Computed values

Q: What does r2SCAN meta-GGA give for ZnGaAl14 (Amm2, orthorhombic)?
A: The energy above hull is 34 meV/atom, the cohesive energy is 3.38 eV/atom, the states at Fermi level is 0.37 per eV per atom, the unenhanced Sommerfeld coefficient is 13.9 mJ/(mol K²) and the density is 3.34 g/cm³.

Q: What does r2SCAN meta-GGA give for Gd2Pt (Pnma, orthorhombic)?
A: The energy above hull is 10 meV/atom, the cohesive energy is 5.49 eV/atom, the states at Fermi level is 0.85 per eV per atom, the unenhanced Sommerfeld coefficient is 6.03 mJ/(mol K²), the density is 10.97 g/cm³ and the formation energy with spin-orbit coupling is -0.910 eV/atom.

Q: What does r2SCAN meta-GGA give for Mn4SiSb2 (I4/mcm, tetragonal)?
A: The energy above hull is 105 meV/atom, the cohesive energy is 3.42 eV/atom, the states at Fermi level is 0.49 per eV per atom, the unenhanced Sommerfeld coefficient is 8.12 mJ/(mol K²), the density is 6.63 g/cm³ and the formation energy with spin-orbit coupling is -0.176 eV/atom.

Task: estimate the r2SCAN meta-GGA result for Sr2RhPtAl4 (Amm2).
Answer: energy above hull 13 meV/atom, cohesive energy 4.42 eV/atom, states at Fermi level 0.44 per eV per atom, unenhanced Sommerfeld coefficient 8.32 mJ/(mol K²), density 5.42 g/cm³ and formation energy with spin-orbit coupling -0.783 eV/atom

Task: estimate the r2SCAN meta-GGA result for ThGeS (I4/mmm).
Answer: energy above hull 0.0 meV/atom, cohesive energy 5.84 eV/atom, states at Fermi level 0.22 per eV per atom, unenhanced Sommerfeld coefficient 1.53 mJ/(mol K²), density 8.28 g/cm³ and formation energy with spin-orbit coupling -1.583 eV/atom
Measurements on ThGeS (tetragonal, P4/nmm) find a density of 8.32 g/cm³ (powder, directly measured density).

Task: estimate the r2SCAN meta-GGA result for Ti2VSn (P4/mmm, tetragonal).
Answer: energy above hull 81 meV/atom, cohesive energy 4.58 eV/atom, states at Fermi level 0.47 per eV per atom, unenhanced Sommerfeld coefficient 4.40 mJ/(mol K²), density 6.38 g/cm³ and formation energy with spin-orbit coupling -0.251 eV/atom

Q: What does r2SCAN meta-GGA give for LaPdGaGe2 (I-4m2, tetragonal)?
A: The energy above hull is 55 meV/atom, the cohesive energy is 4.42 eV/atom, the states at Fermi level is 0.22 per eV per atom, the unenhanced Sommerfeld coefficient is 2.60 mJ/(mol K²) and the density is 7.68 g/cm³.

Q: What does r2SCAN meta-GGA give for AuCu3-type YTl3 (Pm-3m)?
A: The energy above hull is 0.0 meV/atom, the cohesive energy is 2.89 eV/atom, the states at Fermi level is 0.49 per eV per atom, the unenhanced Sommerfeld coefficient is 4.60 mJ/(mol K²), the density is 11.01 g/cm³ and the formation energy with spin-orbit coupling is -0.343 eV/atom.

Task: estimate the r2SCAN+rVV10 result for FrPdPo (C2/m, monoclinic).
Answer: energy above hull 33 meV/atom, states at Fermi level 0.35 per eV per atom, unenhanced Sommerfeld coefficient 2.49 mJ/(mol K²), density 7.97 g/cm³ and formation energy with spin-orbit coupling -0.558 eV/atom

Task: estimate the r2SCAN meta-GGA result for MgHfRuPt (F-43m, cubic).
Answer: energy above hull 69 meV/atom, cohesive energy 5.83 eV/atom, states at Fermi level 0.10 per eV per atom, unenhanced Sommerfeld coefficient 0.92 mJ/(mol K²), density 12.81 g/cm³ and formation energy with spin-orbit coupling -0.817 eV/atom

Q: What does r2SCAN meta-GGA give for ScMnP (Pnma, orthorhombic)?
A: The energy above hull is 26 meV/atom, the cohesive energy is 4.65 eV/atom, the states at Fermi level is 0.26 per eV per atom, the unenhanced Sommerfeld coefficient is 1.80 mJ/(mol K²) and the density is 4.73 g/cm³.

Q: What does r2SCAN meta-GGA give for SrPd2Zn (R-3m, rhombohedral)?
A: The energy above hull is 0.0 meV/atom, the cohesive energy is 3.53 eV/atom, the states at Fermi level is 0.30 per eV per atom, the unenhanced Sommerfeld coefficient is 2.84 mJ/(mol K²) and the density is 7.90 g/cm³.

Task: estimate the r2SCAN meta-GGA result for Ir3Te2Se4 (C2/m).
Answer: energy above hull 25 meV/atom, cohesive energy 4.37 eV/atom, states at Fermi level 0.25 per eV per atom, unenhanced Sommerfeld coefficient 5.22 mJ/(mol K²), density 9.88 g/cm³ and formation energy with spin-orbit coupling -0.360 eV/atom

Task: estimate the r2SCAN meta-GGA result for Y3Rh2Ge7 (Cmmm, orthorhombic).
Answer: energy above hull 70 meV/atom, cohesive energy 4.91 eV/atom, states at Fermi level 0.45 per eV per atom, unenhanced Sommerfeld coefficient 12.8 mJ/(mol K²) and density 7.02 g/cm³

Q: What does r2SCAN meta-GGA give for ScMnPd2 (Fm-3m, cubic)?
A: The energy above hull is 14 meV/atom, the cohesive energy is 4.58 eV/atom, the states at Fermi level is 0.53 per eV per atom, the unenhanced Sommerfeld coefficient is 5.04 mJ/(mol K²) and the density is 7.91 g/cm³.

Q: What does r2SCAN meta-GGA give for NaCoCrSe3 (P21/m, monoclinic)?
A: The energy above hull is 49 meV/atom, the cohesive energy is 3.60 eV/atom, the states at Fermi level is 0.22 per eV per atom, the unenhanced Sommerfeld coefficient is 3.18 mJ/(mol K²) and the density is 4.92 g/cm³.

Task: estimate the r2SCAN meta-GGA result for La2YCu9 (R-3m).
Answer: energy above hull 67 meV/atom, cohesive energy 4.05 eV/atom, states at Fermi level 0.60 per eV per atom, unenhanced Sommerfeld coefficient 17.0 mJ/(mol K²) and density 7.95 g/cm³

Task: estimate the r2SCAN meta-GGA result for Ni3GeAs (Pmmn, orthorhombic).
Answer: energy above hull 59 meV/atom, cohesive energy 4.37 eV/atom, states at Fermi level 0.51 per eV per atom, unenhanced Sommerfeld coefficient 6.05 mJ/(mol K²) and density 8.53 g/cm³

Task: estimate the r2SCAN meta-GGA result for Pd5Al2 (Pnma, orthorhombic).
Answer: energy above hull 0.0 meV/atom, cohesive energy 4.69 eV/atom, states at Fermi level 0.26 per eV per atom, unenhanced Sommerfeld coefficient 4.34 mJ/(mol K²) and density 9.62 g/cm³

Task: estimate the r2SCAN meta-GGA result for MgPt2Ge (Cmcm, orthorhombic).
Answer: energy above hull 48 meV/atom, cohesive energy 4.90 eV/atom, states at Fermi level 0.23 per eV per atom, unenhanced Sommerfeld coefficient 2.16 mJ/(mol K²), density 12.56 g/cm³ and formation energy with spin-orbit coupling -0.623 eV/atom

Q: What does r2SCAN meta-GGA give for Zr2RhB6 (Pbam, orthorhombic)?
A: The energy above hull is 40 meV/atom, the cohesive energy is 6.76 eV/atom, the states at Fermi level is 0.21 per eV per atom, the unenhanced Sommerfeld coefficient is 4.41 mJ/(mol K²) and the density is 6.61 g/cm³.

Task: estimate the r2SCAN meta-GGA result for RuRhGaSi (F-43m, cubic).
Answer: energy above hull 88 meV/atom, cohesive energy 5.42 eV/atom, states at Fermi level 0.28 per eV per atom, unenhanced Sommerfeld coefficient 2.68 mJ/(mol K²) and density 9.66 g/cm³

Q: What does r2SCAN meta-GGA give for Nb3Co2Si (Fd-3m, cubic)?
A: The energy above hull is 64 meV/atom, the cohesive energy is 5.91 eV/atom, the states at Fermi level is 0.75 per eV per atom, the unenhanced Sommerfeld coefficient is 10.56 mJ/(mol K²) and the density is 8.16 g/cm³.

Q: What does r2SCAN meta-GGA give for TaW (P-1, triclinic)?
A: The energy above hull is 37 meV/atom, the cohesive energy is 8.03 eV/atom, the states at Fermi level is 0.75 per eV per atom, the unenhanced Sommerfeld coefficient is 3.54 mJ/(mol K²), the density is 18.01 g/cm³ and the formation energy with spin-orbit coupling is -0.067 eV/atom.